Simulation summary

Compound; Symmetry; System; experiment; Method; Remark; Result
BaZrBi2; R-3m; -; -; r2SCAN+rVV10; -; "average atomic basin volume of barium from Bader analysis 29.5 Å3; average atomic basin volume of zirconium from Bader analysis 17.9 Å3; average atomic basin volume of bismuth from Bader analysis 44.2 Å3"
V5Ge2Si; I4/mcm; -; -; DFT (r2SCAN); -; "intraband plasma frequency 1.36 eV; root-mean-square Fermi velocity 1.58 ×10⁵ m/s; resistivity–mean free path product (ρλ) 48.1 ×10⁻¹⁶ Ω m²; smallest intraband plasma frequency 1.35 eV; ωp,max 1.37 eV; product of bulk resistivity and mean free path (ρ0λ) along the optimal axis 46.5 ×10⁻¹⁶ Ω m²"
HfRhPtZn; F-43m; -; -; DFT (r2SCAN); -; "nearest-neighbour bond length d(Hf–Pt) 2.73 Å; nearest-neighbour bond length d(Hf–Rh) 2.73 Å; nearest-neighbour bond length d(Rh–Zn) 2.73 Å"
Ag3TaS4; P-43m; Ag-on-Ta antisite, growth conditions most conducive to defect formation; -; r2SCAN+rVV10 with HSE06 band edges; further charges may be stable; "defect formation energy ΔHD,q (q = +1, EF = EV) 3.02 eV; defect formation energy ΔHD,q (q = 0, EF = EV) 3.21 eV; defect formation energy ΔHD,q (q = -1, EF = EV) 4.04 eV; defect formation energy ΔHD,q (q = -2, EF = EV) 5.99 eV; defect formation energy ΔHD,q (q = -3, EF = EV) 8.31 eV; defect formation energy ΔHD,q (q = -4, EF = EV) 11.75 eV"
NaBaFeAmO6; F-43m; -; -; r2SCAN+U; -; magnetic moment 0.8 μB per atom
rutile SnO2; P42/mnm; Ga on Sn's site next to Zn on Sn's site; -; hybrid DFT (HSE06); the host may rearrange around Ga_Sn–Zn_Sn(0); association energy for neutral pair from neutral constituents (energy released on pairing) 1.39 eV
Pb3CrO6; P2_1; -; -; hybrid DFT (HSE06); -; average volume per atom 18 Å3/atom
BaMgAsF; P4/nmm; -; -; DFT (r2SCAN); -; "electron Fröhlich coupling constant 1.75; polaronic binding energy of a conduction electron 49 meV; electron polaron mass 0.64 m0; ⟨ħω_LO⟩ 27 meV"
MgRuCl6; P-31m; -; -; r2SCAN+rVV10 shifted to the HSE06 gap; -; "calculated E_onset − Eg 0.03 eV; optical absorption edge at 10 μm⁻¹ (direct transitions only) 2.91 eV; direct absorption coefficient at 589 nm 3.4 per μm; limiting efficiency of a 0.5-micrometre-thick solar cell based on the direct absorption spectrum 16.6 %"
CuSbOS; P4/nmm; -; -; DFT (r2SCAN); -; "mh* (ab plane) 0.44 m0; mh* along c 2.0 m0"
Na2UNbO6; P4mm; -; -; r2SCAN+U; -; "magnitude of the Nb quadrupole coupling constant 69.0 MHz; highest zero-field quadrupole resonance frequency of the Nb nuclei 11.5 MHz"
Pnma Sb2Se3(101) on I-42d ZnSnP2(110), fit 2; -; -; -; r2SCAN+rVV10; -; "interfacial work of separation 0.370 J m-2; minimum atom–atom distance between film and substrate 2.27 Å; interface dipole Δ -0.180 eV"
Y2SnGe; C2/m; 2/2 SL; -; r2SCAN+D3(BJ); doubtful: it includes the strain energy of another functional's geometry; heat of formation -1.0 eV per atom
Ca6Co(CN2)2N3; P21212; at 600 K; -; DFT (r2SCAN); -; median group speed of heat-conducting phonon modes 3.1 km s⁻¹
Sc3InS6; R3; positive charge carriers (holes); -; r2SCAN with spin–orbit coupling; -; "thermopower at room temperature for a doping level of 1e+18 cm⁻³ 493 uV/K; thermopower at room temperature for a doping level of 1e+19 cm⁻³ 303 uV/K; thermopower at room temperature for a doping level of 1e+20 cm⁻³ 156 uV/K; thermopower at room temperature for a doping level of 1e+21 cm⁻³ 78 uV/K"
C9H12O8Zn; P-1; -; -; r2SCAN+rVV10; -; valence-band separation Ev1 − Ev2 0.50 eV
Nb2Pd3Pt4; C2/m; -; -; DFT (r2SCAN); -; "absorption cross section per particle volume (C_abs/V) for a small sphere immersed in water, 400 to 700 nm 7.3 μm²/μm³; absorption cross section per particle volume (C_abs/V) for a small sphere immersed in water, 700 to 1350 nm 3.5 μm²/μm³"
KAuTe; P6_3/mmc; -; -; DFT (PBEsol); -; frequency of the lowest Γ-point optical mode (negative values denote imaginary frequencies) 29.17 cm^-1
In2CrZr2Se6; C2/m; -; -; r2SCAN+rVV10; -; "11 component of the elastic stiffness tensor in Voigt notation 89.3 GPa; 12 component of the elastic stiffness tensor in Voigt notation 18.4 GPa; 13 component of the elastic stiffness tensor in Voigt notation 20.6 GPa; 22 component of the elastic stiffness tensor in Voigt notation 75.0 GPa; 23 component of the elastic stiffness tensor in Voigt notation 15.1 GPa; 33 component of the elastic stiffness tensor in Voigt notation 57.0 GPa"
Ti2RuNi2Ag5; P4/mmm; -; -; DFT (PBEsol); -; K0 144 GPa
Rb2(O2)Br; C2/m; -; -; r2SCAN+rVV10 shifted to the HSE06 gap; -; "optical absorption edge at 1 μm⁻¹ (direct transitions only) 4.34 eV; calculated E_onset − Eg 1.58 eV; optical absorption edge at 10 μm⁻¹ (direct transitions only) 7.42 eV; direct absorption coefficient at 589 nm 0.00 per μm; limiting efficiency of a 0.5-micrometre-thick solar cell based on the direct absorption spectrum 0.3 %"
Ba3MgGa; Cmcm; -; -; r2SCAN+rVV10; -; K0 15 GPa
L21 NbCo2Ga; -; -; -; hybrid DFT (HSE06); -; calculated E_gap 0.0 eV
antifluorite Mg2Ge; Fm-3m; interstitial H; -; r2SCAN with HSE06 band edges; -; "E(+/-) - E_VBM 0.33 eV; E_CBM - E(+/-) 0.18 eV"
Sr2ZnO2IBr; I4mm; -; -; hybrid DFT (HSE06); -; calculated E_gap 3.2 eV
CdSO4; Cmcm; -; CdSO4 (Pmn21): density 4.691 g/cm³ (293 K); hybrid DFT (HSE06); -; "calculated smallest direct gap 5.33 eV; calculated Eg^SOC 4.99 eV; crystallographic density Dx 4.29 g/cc; decomposition energy (negative if stable) -79 meV atom⁻¹"
CsHf2Br9; P2/c; -; -; r2SCAN+rVV10; -; "m*_DOS (electrons) 3.7 m0; effective conduction band density of states (300 K) 1.8e+20 cm^-3; E_CB2 − E_CB1 0.02 eV; hole eff. mass 4.3 m0; m*_DOS,h 5.1 m0; Nv at room temperature 2.9e+20 cm^-3"
Rh6Zn5Sn; Cmmm; -; -; DFT (r2SCAN); -; "unscreened plasma energy of the conduction electrons 5.86 eV; minimum Drude plasma frequency over polarization directions 5.69 eV; lowest plasmon energy 18.64 eV; solar absorptivity of the opaque material 40 %; luminous transmittance of a 10 nm thick film 27 %; bandwidth of hyperbolic dispersion 0.00 eV"
Ta10Ga6C; P-31m; -; -; DFT (r2SCAN); -; maximum ρλ over the transport axes 36.9 ×10⁻¹⁶ Ω m²
CaLa2VO6; P2_1/c; -; -; r2SCAN+U; -; "Vzz at the Ca nucleus 1.64 ×10²¹ V/m²; Ca-site field-gradient asymmetry parameter 0.77; magnitude of the Ca quadrupole coupling constant 1.62 MHz; highest zero-field quadrupole resonance frequency of the Ca nuclei 0.324 MHz; Vzz at the La nucleus -13.4 ×10²¹ V/m²; La-site field-gradient asymmetry parameter 0.40"
Mg2SeS; R3m; (01-18) surface; -; r2SCAN+rVV10; -; surface formation energy 0.7 J m-2
RaS2; C2/c; -0.8% equibiaxial strain in (001); -; HISS; -; frequency of the lowest Γ-point optical mode (negative values denote imaginary frequencies) 52.51 cm^-1